When K2PrI5 (space group Pnma) is calculated with r²SCAN+rVV10, the average Bader volume of K is 22.4 Å3, the average Bader volume of Pr is 21.7 Å3 and the average Bader volume of I is 49.7 Å3.
We ran r2SCAN on Sc6PtP2S3 (space group C2/m) and found that its average Bader volume of Sc is 10.6 Å3, its average Bader volume of Pt is 29.6 Å3, its average Bader volume of P is 26.7 Å3 and its average Bader volume of S is 25.4 Å3.
We ran r2SCAN on beta-Y2Si2O7 (space group C2/m, #12) and found that its average Bader volume of Y is 13.0 Å3, its average Bader volume of Si is 2.8 Å3 and its average Bader volume of O is 16.0 Å3.
When MgHfZr4 (space group P21/m) is calculated with r2SCAN, the average Bader volume of Mg is 8.0 Å3, the average Bader volume of Hf is 30.2 Å3 and the average Bader volume of Zr is 25.1 Å3.
When triclinic SrV2(P2O7)2 (space group P-1, #2) is calculated with r²SCAN+U, the average Bader volume of Sr is 18.2 Å3, the average Bader volume of V is 7.9 Å3, the average Bader volume of P is 2.8 Å3 and the average Bader volume of O is 15.3 Å3.
We ran r²SCAN+rVV10 on tetragonal Ra3Zr2S7 (space group I4/mmm, #139) and found that its average Bader volume of Ra is 31.1 Å3, its average Bader volume of Zr is 12.0 Å3 and its average Bader volume of S is 30.3 Å3.
We ran r²SCAN+rVV10 on Mo3S7Cl4 (space group P21/c) and found that its average Bader volume of Mo is 12.0 Å3, its average Bader volume of S is 24.0 Å3 and its average Bader volume of Cl is 29.7 Å3.
We ran r2SCAN on hexagonal Nb4SnB2P (space group P-6m2, #187) and found that its average Bader volume of Nb is 13.6 Å3, its average Bader volume of Sn is 24.5 Å3, its average Bader volume of B is 12.6 Å3 and its average Bader volume of P is 18.3 Å3.
We ran r2SCAN on tetragonal La2Co3IrSi4 (space group P-4m2, #115) and found that its average Bader volume of La is 20.0 Å3, its average Bader volume of Co is 13.8 Å3, its average Bader volume of Ir is 23.1 Å3 and its average Bader volume of Si is 15.2 Å3.
When monoclinic CsRb2Tl3Br6 (space group C2/m, #12) is calculated with r²SCAN+rVV10, the average Bader volume of Cs is 39.2 Å3, the average Bader volume of Rb is 29.6 Å3, the average Bader volume of Tl is 34.1 Å3 and the average Bader volume of Br is 44.0 Å3.
We ran r²SCAN+U on orthorhombic Nd3FeO6 (space group Cmc21, #36) and found that its average Bader volume of Nd is 16.7 Å3, its average Bader volume of Fe is 10.3 Å3 and its average Bader volume of O is 15.0 Å3.
When rhombohedral In2Ta2NbS6 (space group R32, #155) is calculated with r2SCAN, the average Bader volume of In is 31.2 Å3, the average Bader volume of Ta is 13.2 Å3, the average Bader volume of Nb is 13.0 Å3 and the average Bader volume of S is 23.5 Å3.
We ran r²SCAN+U on orthorhombic Ca2ZnMnO5 (space group Cmc21, #36) and found that its average Bader volume of Ca is 11.4 Å3, its average Bader volume of Zn is 9.9 Å3, its average Bader volume of Mn is 7.2 Å3 and its average Bader volume of O is 12.9 Å3.
We ran r2SCAN on orthorhombic Y2CoIrAl4 (space group Amm2, #38) and found that its average Bader volume of Y is 15.9 Å3, its average Bader volume of Co is 28.1 Å3, its average Bader volume of Ir is 36.6 Å3 and its average Bader volume of Al is 12.6 Å3.
When VNi2Rh (space group Pmmn) is calculated with r2SCAN, the average Bader volume of V is 9.1 Å3, the average Bader volume of Ni is 11.3 Å3 and the average Bader volume of Rh is 15.4 Å3.
We ran r²SCAN+rVV10 on monoclinic Li(NH3)B3H8 (space group Cc, #9) and found that its average Bader volume of Li is 3.3 Å3, its average Bader volume of B is 4.8 Å3, its average Bader volume of N is 18.6 Å3 and its average Bader volume of H is 8.8 Å3.